According to DFT-r2SCAN, Ti2VCuN (space group No. 123) has a worst-axis ρ0λ of 18.4 ×10⁻¹⁶ Ω m².